O6 P4 S1 (space group P2_1/c, #14) by r²SCAN+rVV10 → main component V_zz of the EFG tensor at S 17.2 ×10²¹ V/m², η_Q(S) 0.02, S quadrupolar coupling magnitude 28.8 MHz, frequency of the uppermost S NQR line 14.4 MHz
Li1 O4 P1 Sr1 (space group P6_1, #169) by DFT-r2SCAN → main component V_zz of the EFG tensor at Li -0.116 ×10²¹ V/m², η_Q(Li) 0.53, Li quadrupolar coupling magnitude 0.113 MHz, frequency of the uppermost Li NQR line 0.059 MHz, main component V_zz of the EFG tensor at Sr -5.44 ×10²¹ V/m², η_Q(Sr) 0.94
Cl4 Cs1 U1 (space group C2/c, #15) by r²SCAN+U → main component V_zz of the EFG tensor at Cs 4.35 ×10²¹ V/m², η_Q(Cs) 0.01, Cs quadrupolar coupling magnitude 0.361 MHz, frequency of the uppermost Cs NQR line 0.077 MHz
Ag1 Br6 Rb1 Zr1 (space group P-31c, #163) by r²SCAN+rVV10 → main component V_zz of the EFG tensor at Rb -0.47 ×10²¹ V/m², η_Q(Rb) 0.00, Rb quadrupolar coupling magnitude 1.52 MHz, frequency of the uppermost Rb NQR line 0.758 MHz, main component V_zz of the EFG tensor at Ag 0.59 ×10²¹ V/m², η_Q(Ag) 0.00
K1 S16 V10 (space group P2/c, #13) by DFT-r2SCAN → main component V_zz of the EFG tensor at K -0.49 ×10²¹ V/m², η_Q(K) 0.29, K quadrupolar coupling magnitude 0.707 MHz, frequency of the uppermost K NQR line 0.359 MHz
C8H4N4S2 (space group P21/c) by r²SCAN+rVV10 → main component V_zz of the EFG tensor at S -21.1 ×10²¹ V/m², η_Q(S) 0.87, S quadrupolar coupling magnitude 35.4 MHz, frequency of the uppermost S NQR line 19.8 MHz
I12 Sr7 Te1 (space group R-3, #148) by r²SCAN+rVV10 → main component V_zz of the EFG tensor at Te 0.40 ×10²¹ V/m², η_Q(Te) 0.00
C1 Ge2 Y6 (space group P2_1/c, #14) by DFT-r2SCAN → main component V_zz of the EFG tensor at Ge -5.17 ×10²¹ V/m², η_Q(Ge) 0.47, Ge quadrupolar coupling magnitude 24.5 MHz, frequency of the uppermost Ge NQR line 4.01 MHz, main component V_zz of the EFG tensor at C -0.59 ×10²¹ V/m², η_Q(C) 0.58
C7H5O2I (space group P2_1, #4) by r²SCAN+rVV10 → main component V_zz of the EFG tensor at I 105 ×10²¹ V/m², η_Q(I) 0.08, I quadrupolar coupling magnitude 1750 MHz, frequency of the uppermost I NQR line 524 MHz
Co1 Eu1 O1 Se1 (space group P6_3mc, #186) by DFT-r2SCAN → main component V_zz of the EFG tensor at Co 1.87 ×10²¹ V/m², η_Q(Co) 0.00, Co quadrupolar coupling magnitude 19.0 MHz, frequency of the uppermost Co NQR line 4.07 MHz, main component V_zz of the EFG tensor at O 3.06 ×10²¹ V/m², η_Q(O) 0.00
Li1 Rb1 S2 Zn1 (space group I-4m2, #119) by DFT-r2SCAN → main component V_zz of the EFG tensor at S 7.29 ×10²¹ V/m², η_Q(S) 0.89, S quadrupolar coupling magnitude 12.2 MHz, frequency of the uppermost S NQR line 6.87 MHz
Mo1 Pd4 (space group I4/m, #87) by DFT-r2SCAN → main component V_zz of the EFG tensor at Mo -1.72 ×10²¹ V/m², η_Q(Mo) 0.00, Mo quadrupolar coupling magnitude 0.914 MHz, frequency of the uppermost Mo NQR line 0.274 MHz, main component V_zz of the EFG tensor at Pd -4.61 ×10²¹ V/m², η_Q(Pd) 0.28
C40H24S2 (space group P-1, #2) by r²SCAN+rVV10 → main component V_zz of the EFG tensor at S 16.3 ×10²¹ V/m², η_Q(S) 0.48, S quadrupolar coupling magnitude 27.3 MHz, frequency of the uppermost S NQR line 14.2 MHz
Ge1 Mg1 Sc1 (space group Pnma, #62) by DFT-r2SCAN → main component V_zz of the EFG tensor at Sc -0.76 ×10²¹ V/m², η_Q(Sc) 0.16, Sc quadrupolar coupling magnitude 4.02 MHz, frequency of the uppermost Sc NQR line 0.858 MHz, main component V_zz of the EFG tensor at Mg -0.31 ×10²¹ V/m², η_Q(Mg) 0.99
Cl6 Li2 Pu1 Rb1 (space group R-3, #148) by r²SCAN+U → main component V_zz of the EFG tensor at Rb -4.07 ×10²¹ V/m², η_Q(Rb) 0.01, Rb quadrupolar coupling magnitude 13.1 MHz, frequency of the uppermost Rb NQR line 6.57 MHz, main component V_zz of the EFG tensor at Li 0.008 ×10²¹ V/m², η_Q(Li) 0.16
La12Fe3In2 (space group I4/mmm) by DFT-r2SCAN → main component V_zz of the EFG tensor at In -7.02 ×10²¹ V/m², η_Q(In) 0.60, In quadrupolar coupling magnitude 131 MHz, frequency of the uppermost In NQR line 21.2 MHz
N8 Ti7 W1 (space group Fm-3m, #225) by DFT-r2SCAN → main component V_zz of the EFG tensor at W 0.00 ×10²¹ V/m²
PtAgZn2 (space group Pmmm) by DFT-r2SCAN → main component V_zz of the EFG tensor at Ag -4.70 ×10²¹ V/m², η_Q(Ag) 0.66, main component V_zz of the EFG tensor at Zn -1.82 ×10²¹ V/m², η_Q(Zn) 0.18, Zn quadrupolar coupling magnitude 5.35 MHz, frequency of the uppermost Zn NQR line 1.60 MHz
In1 Sn4 Sr2 Zn3 (space group P-4m2, #115) by DFT-r2SCAN → main component V_zz of the EFG tensor at Sr 1.35 ×10²¹ V/m², η_Q(Sr) 0.42, Sr quadrupolar coupling magnitude 9.96 MHz, frequency of the uppermost Sr NQR line 1.64 MHz, main component V_zz of the EFG tensor at In -6.99 ×10²¹ V/m², η_Q(In) 0.00
Ga1 La1 Ru1 (space group Pnma, #62) by DFT-r2SCAN → main component V_zz of the EFG tensor at La 11.3 ×10²¹ V/m², η_Q(La) 0.09, La quadrupolar coupling magnitude 56.3 MHz, frequency of the uppermost La NQR line 12.1 MHz, main component V_zz of the EFG tensor at Ru 9.52 ×10²¹ V/m², η_Q(Ru) 0.36
SrYFe2O6 (space group Pmn21) by r²SCAN+U → main component V_zz of the EFG tensor at Sr 4.28 ×10²¹ V/m², η_Q(Sr) 1, Sr quadrupolar coupling magnitude 31.6 MHz, frequency of the uppermost Sr NQR line 4.81 MHz, main component V_zz of the EFG tensor at Y -5.90 ×10²¹ V/m², η_Q(Y) 0.19
Cl3 In1 Sn1 (space group R3c, #161) by r²SCAN+rVV10 → main component V_zz of the EFG tensor at Cl 9.24 ×10²¹ V/m², η_Q(Cl) 0.33, Cl quadrupolar coupling magnitude 18.3 MHz, frequency of the uppermost Cl NQR line 9.29 MHz
CuGe2P3 (space group Imm2) by DFT-r2SCAN → main component V_zz of the EFG tensor at Cu 3.26 ×10²¹ V/m², η_Q(Cu) 0.56, Cu quadrupolar coupling magnitude 17.3 MHz, frequency of the uppermost Cu NQR line 9.10 MHz, main component V_zz of the EFG tensor at Ge -5.00 ×10²¹ V/m², η_Q(Ge) 0.08
Ir1 Ti1 Y1 (space group P4/nmm, #129) by DFT-r2SCAN → main component V_zz of the EFG tensor at Y -0.29 ×10²¹ V/m², η_Q(Y) 0.00, main component V_zz of the EFG tensor at Ti 1.74 ×10²¹ V/m², η_Q(Ti) 0.00, Ti quadrupolar coupling magnitude 10.4 MHz, frequency of the uppermost Ti NQR line 2.23 MHz